First-principles data

crystal	method	remark	result
ZrNi3/c-BN(001) interface	r2SCAN with HSE06 band edges	this method failed its lab check	ΦBn 3.71 eV; ΦBp 2.07 eV
molybdenum/aluminum phosphide (110) interface	r2SCAN with HSE06 band edges	this method failed a lab check: a barrier's change between two contacts on one III–V crystal; this method failed a lab check: a barrier's change between two nitrides or other such compounds on Si or Ge	ΦBn 0.55 eV; ΦBp 1.71 eV
Cr3Ge/H-terminated diamond(111) interface	r2SCAN with HSE06 band edges	this method failed its lab check	ΦBn 4.81 eV; ΦBp 0.49 eV
Rh2Si/gallium arsenide (001) interface	r2SCAN with HSE06 band edges	this method failed a lab check: a barrier's change between two contacts on one III–V crystal; this method failed a lab check: a barrier's change between two nitrides or other such compounds on Si or Ge	ΦBn 0.769 eV; ΦBp 0.456 eV
monolayer MoTe2 on Nb(100)	r2SCAN+rVV10 with HSE06 band edges	the sheet didn't stay whole; this method failed a lab check: a barrier's change between two contacts, against spectra	ΦBn 0.644 eV; ΦBp 0.732 eV
hafnium diboride (11-20) [P6/mmm] on SrMg2As2(10-11) [P-3m1]	r2SCAN+rVV10 with HSE06 band edges	this method failed a lab check: a barrier's change between two metals on one substrate	ΦBn 0.591 eV; ΦBp 1.27 eV
VPt/silicon(001) interface	r2SCAN with HSE06 band edges	this method failed its lab check	ΦBn 0.44 eV; ΦBp 0.68 eV
trimolybdenum silicide/silicon(001) interface, with F segregated at the interface	r2SCAN with HSE06 band edges	this method failed its lab check	ΦBn 0.52 eV; ΦBp 0.60 eV
HfMo2(110) [Fd-3m] on cadmium sulfide (110) [F-43m]	r2SCAN+rVV10 with HSE06 band edges	this method failed a lab check: a barrier's change between two metals on one substrate	ΦBn -0.101 eV; ΦBp 2.21 eV
nickel disilicide (111) [Fm-3m] on ruthenium diantimonide (010) [Pnnm]	r2SCAN+rVV10 with HSE06 band edges	this method failed a lab check: a barrier's change between two metals on one substrate	ΦBn -0.0790 eV; ΦBp 0.601 eV
rhodium(100) [Fm-3m] on strontium selenide (100) [Fm-3m]	r2SCAN+rVV10 with HSE06 band edges	this method failed a lab check: a barrier's change between two metals on one substrate	ΦBn 0.87 eV; ΦBp 2.07 eV
gallium(100) [Cmce] on xenon(111) [Fm-3m]	r2SCAN+rVV10 with HSE06 band edges	this method failed a lab check: a barrier's change between two metals on one substrate	ΦBn 3.19 eV; ΦBp 3.78 eV
Ru on Ga2AsP(110)	r2SCAN with HSE06 band edges	this method failed a lab check: a barrier's change between two contacts on one III–V crystal; this method failed a lab check: a barrier's change between two nitrides or other such compounds on Si or Ge	ΦBn 0.89 eV; ΦBp 0.92 eV
C2/c Cu6Sn5(001) on R3m GeTe(11-20)	r2SCAN+rVV10 with HSE06 band edges	this method failed a lab check: a barrier's change between two metals on one substrate	ΦBn 0.73 eV
Ti2Pd3/O-terminated diamond(111) interface	r2SCAN with HSE06 band edges	this method failed its lab check	ΦBn 3.07 eV; ΦBp 2.23 eV
gold(111) [Fm-3m] on scandium tantalate (010) [P2/c]	r2SCAN+rVV10 with HSE06 band edges	this method failed a lab check: a barrier's change between two metals on one substrate	ΦBn 2.32 eV; ΦBp 3.47 eV